According to r2SCAN+rVV10, BiHF6 (space group P21) has a frequency of ²⁰⁹Bi's highest NQR line of 114.4 MHz.